DFT results

We ran r2SCAN meta-GGA on Hf3Ni2Si4 (space group C2/m) and found that its states at the Fermi level is 0.31 per eV per atom.

We ran r2SCAN meta-GGA on YSc$_{2}$Ni (space group Pnma) and found that its bulk modulus is 63 GPa.

We ran r2SCAN+rVV10 on (Br$_{5}$)(AsF$_{6}$) (space group C2/c) and found that its electron mass (along b) is 5.3 m_e, its electron mass (at 2° from [10−1]) is 5.7 m_e and its electron mass (at 9° from [101]) is 31 m_e.

We ran r2SCAN+rVV10 on C$_{8}$H$_{9}$NO$_{2}$ (space group P2$_{1}$/c) and found that its energy above hull is 250 meV/atom, its cohesive energy is 4.84 eV/atom and its density is 1.47 g/cm³.